MACE-MPA-0+D3(BJ) (machine-learned potential) run on lithium bismuth oxide Li3BiO4 (Fmmm) finished: unit cell volume (32 atoms) = 320.9 Å³
AM05 run on lanthanum chromium aluminum oxide La2CrAlO6 (P4/mmm) (remark: not the ground state) finished: unit-cell volume = 110.5 Å³, number of atoms in the cell = 10